Li6CuCl8 (I4/mmm, no. 139)
functional: DFT-r2SCAN
unit cell volume: 532.2 Å³
number of formula units Z: 2

Mn4ZnInC2 (P-6m2, no. 187)
functional: DFT-r2SCAN
unit cell volume (Z = 1): 97.60 Å³

GaAl2Sb3 (P3m1, no. 156)
functional: DFT-PBE
unit cell volume: 181.0 Å³
number of formula units Z: 1
volume per atom: 30.17 Å³

In4SbAs3 (Cm, no. 8)
functional: PET-MAD-S 1.6 (machine-learned potential)
cell volume: 957.8 Å³
number of formula units Z: 4

Re2RuPtSi2 (Pmn2_1, no. 31)
functional: MACE-MPA-0 (machine-learned potential)
unit-cell volume: 165.6 Å³
number of atoms in the cell: 12

Zr4MnN2 (Cmcm, no. 63)
functional: DFT-r2SCAN
unit cell volume: 434.0 Å³
number of formula units Z: 4

CsAu3Ga4 (P4/mmm, no. 123)
functional: r2SCAN+rVV10
unit cell volume (Z = 1): 188.4 Å³

Ca3CdN (Pm-3m, no. 221)
functional: DFT-r2SCAN
unit-cell volume: 119.3 Å³
number of formula units Z: 1
volume per atom: 23.86 Å³

Nb6MnMg (Pm-3)
functional: DFT-r2SCAN
conventional cell volume (8 atoms): 137.2 Å³

monoclinic Cu2GeS3 (Cc, no. 9)
functional: DFT-PBEsol
unit cell volume: 434.2 Å³
number of atoms in the cell: 24
volume per atom: 18.09 Å³

HfSSe (C2/m, no. 12)
functional: rev-vdW-DF2
cell volume V: 282.6 Å³
number of atoms in the cell: 12
volume per atom: 23.55 Å³

GeSe3 (P2_1/m, no. 11)
functional: optB86b-vdW
volume of the unit cell (Z = 2): 197.0 Å³

Sr16V12O39 (P1, no. 1)
functional: r2SCAN+U
cell volume V: 836.2 Å³
number of formula units Z: 1
volume per atom: 12.48 Å³

ZnCd3P8 (C222, no. 21)
functional: DFT-PBEsol
cell volume: 498.1 Å³
number of formula units Z: 2

AlB2N3 (P3m1)
functional: PET-OMat-S (machine-learned potential)
unit cell volume: 90.18 Å³
number of atoms in the cell: 12

Cr3Si-type Ta3Pt
functional: DFT-r2SCAN
unit cell volume: 137.7 Å³
number of atoms in the cell: 8
volume per atom: 17.21 Å³